Calculated properties

DFT (r2SCAN) run on Zr₃TiN in #221 finished: nearest neighbours (Zr–N) = 2.25 Å, nearest neighbours (Zr–Ti) = 3.19 Å
DFT (r2SCAN) run on BaMnO₂ in #74, (211) facet (remark: may be polar) finished: surface energy = 0.76 J/m²
DFT (r2SCAN) run on rhombohedral LaAlO3 in R-3c, N on O's site next to a vacancy of Al finished: lowest energy found relative to the nearest pair (charge -4, 4.14 Å apart) = -0.63 eV, lowest energy found relative to the nearest pair (charge -4, 4.34 Å apart) = -0.65 eV, lowest energy found relative to the nearest pair (charge -4, 4.35 Å apart) = -0.64 eV
hybrid DFT (HSE06) run on TiMnCoSn in F-43m, +3% biaxial strain in the (001) plane, other dimensions held (remark: without LO-TO splitting) finished: highest zone-center phonon = 273 cm⁻¹
r²SCAN+rVV10 run on SbTe₃ in #12 finished: computed band gap with spin-orbit coupling = 0.00 eV
DFT (r2SCAN) run on LaPd₄Cu₂Al in #166 finished: states at the Fermi level = 0.43 per eV per atom
r²SCAN with HSE06 band edges run on monazite-type BiPO₄ in #14, N_O, site 4e at 0.35 0.6 0.04 finished: emission width at 300 K (electron capture at charge 0) = 0.75 eV
LAK run on Au₃CuS₂ in #141 finished: hole mass (harmonic mean over directions) = 0.240 m_e